Simulation summary

At the PBEsol level, BeGa<sub>2</sub>SiN<sub>4</sub> [#121] shows a conventional cell volume (Z = 2) of 156.9 Å³.

At the PW91 level, ordered Cd<sub>0.75</sub>Zn<sub>0.25</sub>S [#156] shows a volume of the unit cell of 195.0 Å³ and a number of atoms in the cell of 8.

According to PBEsol, In4CaBi2 [C2/m] has a conventional cell volume (14 atoms) of 392.5 Å³.

According to r2SCAN+U, Ba<sub>2</sub>FeUO<sub>6</sub> [#225] has a cell volume V (Z = 4) of 588.8 Å³.

At the PET-OMAD-S (machine-learned potential) level, magnesium nitride [#194] shows a unit cell volume of 126.0 Å³, a number of atoms in the cell of 10 and a volume per atom of 12.60 Å³.

According to PBEsol, MoRuNiAl [#216] has a volume of the unit cell (16 atoms) of 213.4 Å³ and a volume per atom of 13.34 Å³.

According to PET-OMat-S (machine-learned potential), TlPbBr3 [Cmcm] has a cell volume (Z = 4) of 735.7 Å³.

According to PBE, AlGa3N4 [P3m1] has a cell volume V of 92.53 Å³, a number of formula units Z of 1 and a volume per atom of 11.57 Å³.

According to PBEsol, Mg<sub>3</sub>Ir<sub>2</sub>Cu [#65] has a cell volume V (12 atoms) of 176.4 Å³.

At the PBEsol level, BaSr<sub>3</sub>Sc<sub>2</sub>O<sub>6</sub> [#5] shows a unit cell volume of 388.0 Å³ and a number of atoms in the cell of 24.

At the r2SCAN+D3(BJ) level, AlGaS<sub>2</sub> [#8] shows a cell volume of 520.2 Å³ and a number of formula units Z of 6.

At the PET-MAD-S 1.6 (machine-learned potential) level, Hg3Zn3SSe5 [P3m1] shows a volume of the unit cell of 306.6 Å³ and a number of formula units Z of 1.

At the PBE level, AsKO3Zn4 [P-6m2] shows a unit cell volume of 153.9 Å³, a number of atoms in the cell of 9 and a volume per atom of 17.10 Å³.

At the MACE-MPA-0+D3(BJ) (machine-learned potential) level, Ba2TeBr2 [R-3m] shows a cell volume (hexagonal axes) of 631.4 Å³ and a number of atoms in the cell of 15.

According to LDA, InGa<sub>2</sub>As<sub>3</sub> [#44] has a conventional cell volume (Z = 2) of 289.9 Å³.

At the WC level, Pd<sub>8</sub>Mn [#139] shows a cell volume V of 260.8 Å³, a number of atoms in the cell of 18 and a volume per atom of 14.49 Å³.